Computed values

Q: What does r2SCAN+rVV10 give for amorphous indium-germanium-arsenic-selenium (16 at.% In, 19 at.% Ge, 5 at.% As and 60 at.% Se) (remark: a learned potential made the glass)?
A: The mass per unit volume is 4.868 g cm⁻³, the Young's modulus E is 24.242 GPa, the average coordination number is 3.097, the average bond length is 2.549 Å and the formation energy is -0.324 eV per atom.

Q: What does DFT-r2SCAN give for cubic KPt$_{2}$ (Fd-3m) (NM calculation)?
A: The crystal density is 12.26 g cm⁻³, the crystal binding energy relative to isolated atoms is 4.34 eV per atom and the D(E$_{F}$) is 0.365 per eV per atom.

Task: estimate the DFT-PBEsol result for orthorhombic VAl (Cmcm).
Answer: crystal density 4.603 g cm⁻³, mean distance to the closest neighbouring atom 2.535 Å, unit cell dimension a 2.668 Å, length of lattice vector b 10.05 Å, c-axis lattice parameter 4.192 Å and mean Al-site bond distance (CN = 2) 2.540 Å

Task: estimate the HSE06+D3 result for Ga12PoS11 (P3m1).
Answer: crystal density 4.49 g cm⁻³ and energy relative to competing phases 39 meV atom⁻¹

Task: estimate the DFT-r2SCAN result for tetragonal ordered Mg$_{0.5}$Hg$_{0.5}$Se (I-42d).
Answer: crystal density 5.73 g cm⁻³, energy relative to competing phases 17 meV atom⁻¹ and crystal binding energy relative to isolated atoms 2.66 eV per atom

Task: estimate the DFT-r2SCAN result for orthorhombic ZnTaN$_{2}$ (Pmma).
Answer: crystal density 8.74 g cm⁻³, energy relative to competing phases 150 meV atom⁻¹, crystal binding energy relative to isolated atoms 5.50 eV per atom and D(E$_{F}$) 0.07 per eV per atom

Q: What does DFT-r2SCAN give for tetragonal TaPd$_{5}$Au$_{2}$ (I4/mmm)?
A: The crystal density is 14.60 g cm⁻³, the energy relative to competing phases is -7 meV atom⁻¹, the crystal binding energy relative to isolated atoms is 4.75 eV per atom and the D(E$_{F}$) is 0.37 per eV per atom.

Task: estimate the DFT-r2SCAN result for orthorhombic Pd$_{2}$RhTe$_{2}$ (Ibam).
Answer: crystal density 9.73 g cm⁻³

Task: estimate the r2SCAN+U result for cubic PbVO$_{3}$ (Pm-3m).
Answer: crystal density 8.72 g cm⁻³

Q: What does r2SCAN+rVV10 give for amorphous Al75P18Ge7 oxide (remark: a learned potential made the glass)?
A: The mass per unit volume is 3.150 g cm⁻³, the Young's modulus E is 125.652 GPa, the average cation coordination number is 4.557, the average bond length is 1.770 Å and the formation energy is -2.940 eV per atom.

Q: What does DFT-r2SCAN give for iron-zirconium-phosphorus metallic glass (82 at.% Fe, 5 at.% Zr and 13 at.% P) (remark: a learned potential made the glass)?
A: The mass per unit volume is 7.211 g cm⁻³, the average coordination number is 12.454, the average bond length is 2.611 Å and the formation energy is -0.078 eV per atom.

Task: estimate the r2SCANh result for LiMgAl7P8 (F-43m).
Answer: crystal density 2.28 g cm⁻³

Task: estimate the DFT-r2SCAN result for orthorhombic Ce$_{3}$Pd$_{5}$Si (Imma).
Answer: crystal density 8.90 g cm⁻³, energy relative to competing phases -7 meV atom⁻¹, crystal binding energy relative to isolated atoms 4.99 eV per atom and D(E$_{F}$) 0.80 per eV per atom

Q: What does DFT-r2SCAN give for rhombohedral SrMgAsCl (R3m)?
A: The crystal density is 3.277 g cm⁻³, the mean distance to the closest neighbouring atom is 2.785 Å, the unit cell dimension a is 4.312 Å, the c-axis lattice parameter is 20.99 Å and the mean Mg-site bond distance (CN = 6) is 3.135 Å.

Task: estimate the optB86b-vdW result for monoclinic PbS$_{3}$ (P2$_{1}$/m).
Answer: crystal density 4.98 g cm⁻³ and energy relative to competing phases 73 meV atom⁻¹

Q: What does DFT-r2SCAN give for orthorhombic SrCaSi$_{3}$ (Cmcm)?
A: The crystal density is 3.05 g cm⁻³.